1. K4EuP2S8 (Ibam): r2SCAN+U mean spins with what they induce (Eu) 6.98 μB
2. tetragonal lithium metaborate (I4̄2d), Cl-for-O substitution (ClO), in the growth that favours it most: r2SCAN with HSE06 band edges formation energy with Fermi level in mid gap 3.90 eV
3. Na2AuBi (Cmcm): r2SCAN + spin-orbit coupling (remark: The undoped crystal's own electrons and holes change the coefficient by 10 μV/K or more up to 10¹⁸ per cm³ at 300 K, up to 10¹⁹ at 600 K and up to 10²⁰ at 900 K, and the second set's often at heavier doping and lower temperature too. Those values hang on the gap, and on giving electrons and holes the same relaxation time. r2SCAN usually makes a gap too narrow. HSE06 gives these bands a gap of 0.39 eV) undoped conductivity over relaxation time (a, 300 K) 0.0085 ×10¹⁸ per Ω m s, undoped conductivity over relaxation time (a, 600 K) 0.27 ×10¹⁸ per Ω m s, undoped conductivity over relaxation time (a, 900 K) 1.0 ×10¹⁸ per Ω m s, undoped conductivity over relaxation time (b, 300 K) 0.0035 ×10¹⁸ per Ω m s, undoped conductivity over relaxation time (b, 600 K) 0.18 ×10¹⁸ per Ω m s, undoped conductivity over relaxation time (b, 900 K) 1.1 ×10¹⁸ per Ω m s
4. orthorhombic SrB₂S₄ (Cccm): DD-RSH-CAM calculated band gap 4.07 eV
5. orthorhombic AlSbO₃ (P2₁2₁2₁): hybrid DFT (HSE06) calculated band gap 5.19 eV
6. RhPtAgSn (F-43m): DFT (r2SCAN) states at Fermi level with spin-orbit coupling 0.65 per eV per atom
7. orthorhombic aluminum arsenide (Cmcm): RPA@r2SCAN (remark: doubtful: it includes the strain energy of another functional's geometry) energy of formation -0.28 eV/atom; vs measured: AlAs (cubic, F-43m): formation enthalpy -116.3 kJ/mol, or -0.6027 eV/atom (298 K)
8. cubic Rb₃Ca₄F₁₂ (Im3̄): hybrid DFT (HSE06) calculated gap of one spin 9.03 eV
9. In2AlSb3 (I-4m2), holes: HSE06 + spin-orbit coupling Seebeck coefficient at 300 K (doping 1e+18 per cm³) 359 μV/K, Seebeck coefficient at 300 K (doping 1e+19 per cm³) 200 μV/K, Seebeck coefficient at 300 K (doping 1e+20 per cm³) 78 μV/K
10. monoclinic Cs₂Y₂PaSe₆ (C2/m): r2SCAN+rVV10 (remark: without LO-TO splitting) top optical phonon 206 cm-1
11. tetragonal Rh₄NiIrAl₆ (I4/mmm): hybrid DFT (HSE06) lowest optical phonon at the zone centre (negative if imaginary) 108.8 cm⁻¹
12. triclinic C₁₈H₃₂MnN₂O₈P₂ (P1̄), (111) slab, half a layer of H termination above H: r2SCAN+rVV10 surface energy 0.16 J/m2
13. MgPtIn5 (P4/mmm): DFT (r2SCAN) states at the Fermi level 0.41 per eV per atom
14. Ni(111)–Sr₂TiO₄(001) interface: r2SCAN+rVV10 (remark: this method failed a lab check: a work of adhesion's change between two substrates) work of separation 1.14 J/m², work of adhesion (at most twice the metal's surface energy) 1.14 J/m², contact angle 123 degrees
15. orthorhombic Hf₃CSb (Cmcm): DFT (r2SCAN) calculated band gap 0.00 eV
16. monoclinic Ge₃AsP₂ (C2/m): HSE06 + spin-orbit coupling undoped carriers of each sign (600 K) 1.9e+15 per cm³, undoped carriers of each sign (900 K) 1.3e+17 per cm³
17. amorphous Zr64Y36 oxynitride with 20% N: r2SCAN+rVV10 (remark: a learned potential made the glass; this method failed its lab check; its conductivities tend to be low) Allen-Feldman thermal conductivity (100 K) 0.493 W/(m K), Allen-Feldman thermal conductivity (150 K) 0.684 W/(m K), Allen-Feldman thermal conductivity (200 K) 0.814 W/(m K), Allen-Feldman thermal conductivity (250 K) 0.902 W/(m K), Allen-Feldman thermal conductivity (400 K) 1.03 W/(m K), Allen-Feldman thermal conductivity (500 K) 1.07 W/(m K)
18. monoclinic W₃Mo (P2/m), (001) slab, Mo termination above W: DFT (r2SCAN) work function 4.11 eV
19. tetragonal CaAl₂Te₄ (P4/nbm): r2SCAN+rVV10 rms displacement at 298 K (Ca, c) 0.163 Å, rms displacement at 298 K (Ca, perpendicular to c) 0.140 Å, rms displacement at 298 K (Al, c) 0.094 Å, rms displacement at 298 K (Al, perpendicular to c) 0.121 Å, rms displacement at 298 K (Te, c) 0.104 Å, rms displacement at 298 K (Te, perpendicular to c) 0.118 Å
20. HgAl2Se4 (Fd-3m): DFT (r2SCAN) energy above hull 55 meV/atom, cohesive energy 3.31 eV/atom, density 5.87 g/cm³, formation energy with spin-orbit coupling -0.778 eV/atom; vs measured: density 6.06 g/cm³ (spinel, metastable high-pressure phase, X-ray density)
21. Fr2SnS4 (C2/m): r2SCAN+rVV10 energy above hull 16 meV/atom, density 4.70 g/cm³, formation energy with spin-orbit coupling -0.947 eV/atom
22. monoclinic C₁₃H₁₈BrNO (P2₁): r2SCAN+rVV10 mean electron mass 7.60 m_e
23. cubic ScRuRhAl (F4̄3m): DFT (r2SCAN) colour CIELAB (L*) 73, colour CIELAB (a*) 5, colour CIELAB (b*) 11, colour CIELAB (C*) 12
24. KHg2AlTe4 (C2221), (150) surface: DFT (r2SCAN) surface energy 0.22 J/m2
25. monoclinic Fe₂GeI₈ (C2/m): r2SCAN+U+rVV10 distance to the next valence band of its spin 0.00 eV
26. tetragonal La₂GeMoO₈ (I4̄): DFT (r2SCAN) gap slope with pressure 16.5 meV/GPa, calculated gap slope with log volume -2.17 eV, calculated least direct gap slope with log volume -3.32 eV, hydrostatic bulk modulus 131 GPa
27. tetragonal TiSiC₂ (P4̄m2): BEEF-vdW calculated band gap 0.54 eV
28. cubic perovskite yttrium orthoaluminate: G0W0+BSE refractive index at 589 nm with excitons 2.040; vs measured: YAlO3 (Pnma): refractive index 1.95 (single crystal, at 370 nm, Ce-activated)
29. cubic iron mononitride (F4̄3m): DFT (r2SCAN) energy of formation -0.15 eV/atom
30. orthorhombic RaCuO₂ (Cmcm): DFT (r2SCAN) nearest neighbours (Cu–O) 1.87 Å, nearest neighbours (Ra–O) 2.75 Å
31. rhombohedral Zn₃InAlO₆ (R3m), valence-band holes: HSE06 + spin-orbit coupling Seebeck coefficient at 300 K (doping 1e+18 per cm³) 637 μV/K, Seebeck coefficient at 300 K (doping 1e+19 per cm³) 439 μV/K, Seebeck coefficient at 300 K (doping 1e+20 per cm³) 241 μV/K, Seebeck coefficient at 300 K (doping 1e+21 per cm³) 58 μV/K
32. orthorhombic Nb₂CoSi₂ (Immm): HISS lowest optical phonon at the zone centre (negative if imaginary) 128.5 cm⁻¹